When Ca13Ir2 [P-1] is calculated with r2SCAN meta-GGA, the elastic constant (C11) is 33.5 GPa, the elastic constant (C12) is 9.9 GPa, the elastic constant (C13) is 10.5 GPa, the elastic constant (C22) is 34.2 GPa, the elastic constant (C23) is 12.3 GPa and the elastic constant (C33) is 35.0 GPa.